Computed values

tetragonal Ti2SiC [#123] (+0.5% axial strain in the [100] direction) was studied in r2SCAN, where its density of electronic states g(E) within roughly 0.2 eV on either side of the Fermi level equals 0.160 states/eV per atom, its mean Fermi velocity ⟨vF⟩ equals 3.976 10⁵ m/s, its E_strained − E_unstrained equals 0.253 meV atom⁻¹ and its tension-positive uniaxial stress equals 1.201 GPa.

Within PBEsol, Sc3Co2Ga [P4/mmm] (-3.6% uniaxial strain along [001], other dimensions held) is found to have a density of electronic states g(E) within roughly 0.2 eV on either side of the Fermi level of 0.508 states/eV per atom, a spin polarization near the Fermi level of 18.35 %, a largest local spin magnetic moment μ_spin of 0.489 μB and a tension-positive uniaxial stress of -5.848 GPa.

Within r2SCAN+D4, Al2In2N2PAs [Pmm2] (+2% biaxial strain in the (100) plane, other dimensions held) is found to have a density of electronic states g(E) within roughly 0.2 eV on either side of the Fermi level of 0.129 states/eV per atom.

Within HSE06, the (110) surface of RuPdP [F-43m] (5.9 Å film) is found to have a density of electronic states g(E) within roughly 0.2 eV on either side of the Fermi level of 0.323 states/eV per atom.

rhombohedral Sb3GaAlN5 [#160] was studied in SCAN+rVV10, where its density of electronic states g(E) within roughly 0.2 eV on either side of the Fermi level equals 0.264 states/eV per atom.

the tetragonal MgFe4Sn6(100) surface [#121] (9.8 Å thick) was studied in r2SCAN+rVV10, where its density of electronic states g(E) within roughly 0.2 eV on either side of the Fermi level equals 0.443 states/eV per atom and its largest local spin magnetic moment μ_spin equals 2.893 μB.

the tetragonal Y3Cu(110) surface [#123] (7.3 Å thick) was studied in LDA, where its density of electronic states g(E) within roughly 0.2 eV on either side of the Fermi level equals 1.562 states/eV per atom.

Within HSE06, SrPtSn [P4/nmm] is found to have a density of electronic states g(E) within roughly 0.2 eV on either side of the Fermi level of 0.517 states/eV per atom.